Calculated properties

Re2C (space group R3m) by r2SCAN → theoretical electronic band gap 0.00 eV
C<sub>3</sub>BrN (space group P2<sub>1</sub>/m) by DD-r2SCANH → theoretical electronic band gap 6.47 eV
Rb2LiPO4 (space group Cmc21) by r2SCAN → theoretical electronic band gap 5.36 eV
Ca2BN2H (space group Pnma) by GW (G0W0 from r2SCAN) → theoretical electronic band gap 5.27 eV